At the r2SCAN meta-GGA level, ordered Cd0.4Hg0.6S0.2Te0.8 (Cm) shows a min. optical phonon freq. at Γ (imag. as negative) of 15.63 cm⁻¹.
According to BLYP, ordered Ga0.5Al0.5BP2 (Pm) has a min. optical phonon freq. at Γ (imag. as negative) of 102.4 cm⁻¹.
According to vdW-DF3-opt1, HfLiRhSn (F-43m) has a min. optical phonon freq. at Γ (imag. as negative) of 153.6 cm⁻¹.
According to r2SCAN meta-GGA, HNaS (I4/m) (+2.4% (001) biaxial strain, out-of-plane dimension fixed) has a min. optical phonon freq. at Γ (imag. as negative) of 40.59 cm⁻¹, an average electronic part of the relative permittivity of 3.122, a n_∞ (orientational average) of 1.767 and a double refraction (n_e − n_o) of -0.065.
According to r2SCAN meta-GGA, Ni8Sn (I4/mmm) (+1.5% biaxial strain in the (001) plane) has a min. optical phonon freq. at Γ (imag. as negative) of 127.6 cm⁻¹.
At the vdW-DF2 level, ordered Mg0.25Zn0.75Se0.5Te0.5 (P3m1) (-1.2% biaxial strain parallel to (0001)) shows a min. optical phonon freq. at Γ (imag. as negative) of 34.70 cm⁻¹.
According to HSE06 hybrid DFT, InSiCN (P3m1) has a min. optical phonon freq. at Γ (imag. as negative) of 166.2 cm⁻¹.
At the r²SCAN+D3(BJ)-ATM level, CsO2Tl (R-3m) shows a min. optical phonon freq. at Γ (imag. as negative) of 53.00 cm⁻¹, an average electronic part of the relative permittivity of 5.102 and a n_∞ (orientational average) of 2.259.